PET-MAD-S 1.6 (machine-learned potential) gives Sc2C (discandium carbide) [Fd-3m, cubic] a unit-cell volume of 835.5 Å³ and a number of atoms in the cell of 48.

DFT-r2SCAN gives La3AsS6 [Cmc21, orthorhombic] a unit cell volume (40 atoms) of 1102 Å³.